First-principles data

We ran LDA on trirutile zinc tantalate and found that its unit cell volume (18 atoms) is 200.2 Å³. When monoclinic Ni<sub>3</sub>PS<sub>4</sub> [C2] is calculated with r²SCAN, the volume of the unit cell is 256.3 Å³, the number of atoms in the cell is 16 and the volume per atom is 16.02 Å³. When K4BN2Cl [P21/m] is calculated with r²SCAN, the unit cell volume is 387.7 Å³ and the number of atoms in the cell is 16. When orthorhombic CoW<sub>2</sub> [Cmcm] is calculated with PBEsol, the cell volume (12 atoms) is 166.5 Å³. We ran SCAN on trigonal PbSi<sub>3</sub>Ge<sub>4</sub> [P3m1] and found that its unit cell volume (8 atoms) is 186.9 Å³ and its volume per atom is 23.37 Å³. We ran r²SCAN on monoclinic MnTaLu<sub>2</sub>C<sub>3</sub> [Cm] and found that its unit cell volume is 197.5 Å³ and its number of formula units Z is 2. We ran r²SCAN on TiSi5C6 [P3m1] and found that its unit cell volume is 129.3 Å³, its number of atoms in the cell is 12 and its volume per atom is 10.78 Å³. We ran r2SCAN+rVV10 on orthorhombic CdNa<sub>2</sub>Br<sub>2</sub>Cl<sub>2</sub> [Cmmm] and found that its unit-cell volume is 360.1 Å³ and its number of formula units Z is 2. When tetragonal ordered GeS<sub>0.75</sub>Se<sub>0.25</sub> [P4/mmm] is calculated with PBEsol, the unit cell volume (8 atoms) is 157.4 Å³ and the volume per atom is 19.67 Å³. We ran bond-order (force field) on Cd2SeTe [Ima2] and found that its volume of the unit cell is 979.9 Å³ and its number of formula units Z is 8. When cubic MoCaSr<sub>2</sub>O<sub>6</sub> [Fm-3m] is calculated with PET-OMAD-S (machine-learned potential), the volume of the conventional unit cell is 554.4 Å³, the number of atoms in the cell is 40 and the volume per atom is 13.86 Å³. We ran r²SCAN on Pd2AsO6 [P42/mnm] and found that its unit-cell volume is 187.2 Å³, its number of atoms in the cell is 18 and its volume per atom is 10.40 Å³. When C40 titanium disilicide is calculated with PBEsol, the unit cell volume is 124.4 Å³, the number of atoms in the cell is 9 and the volume per atom is 13.82 Å³. When rhombohedral Al<sub>2</sub>Sc<sub>3</sub>N<sub>5</sub> [R-3m] is calculated with PBEsol, the volume of the unit cell (hexagonal axes) is 300.4 Å³ and the number of formula units Z is 3. We ran PET-OMAD-S (machine-learned potential) on tetragonal Au<sub>4</sub>Pt [I4/m] and found that its conventional cell volume (Z = 2) is 164.8 Å³ and its volume per atom is 16.48 Å³. When CoCu2Al3 [P4/mmm] is calculated with PBEsol, the unit cell volume (6 atoms) is 74.07 Å³. We ran r²SCAN on orthorhombic InAg<sub>2</sub>Ge [Pmma] and found that its volume of the unit cell is 326.2 Å³ and its number of formula units Z is 4. We ran SG4 on triclinic SnPd<sub>3</sub>Ni<sub>3</sub>Sr<sub>2</sub> [P1] and found that its volume of the conventional unit cell is 162.5 Å³ and its number of formula units Z is 1. When orthorhombic SnTi<sub>3</sub>O<sub>8</sub> [C222] is calculated with PBE0, the volume of the unit cell is 285.9 Å³ and the number of formula units Z is 2. When monoclinic IrCoTa<sub>10</sub> [C2/m] is calculated with HSE06, the cell volume (24 atoms) is 410.1 Å³. We ran RPBE on CsCl-type RuSi [Pm-3m] and found that its unit cell volume is 25.64 Å³, its number of atoms in the cell is 2 and its volume per atom is 12.82 Å³. When monoclinic TiLaTlS<sub>4</sub> [P2<sub>1</sub>/m] is calculated with r2SCAN+rVV10, the conventional cell volume (14 atoms) is 372.1 Å³. We ran MACE-MPA-0 (machine-learned potential) on TaTi2Mo5 [Fmmm] and found that its unit-cell volume (32 atoms) is 514.5 Å³ and its volume per atom is 16.08 Å³. We ran SevenNet-0 (machine-learned potential) on hexagonal Ga<sub>4</sub>YbMg [P-6m2] and found that its unit cell volume (6 atoms) is 118.6 Å³.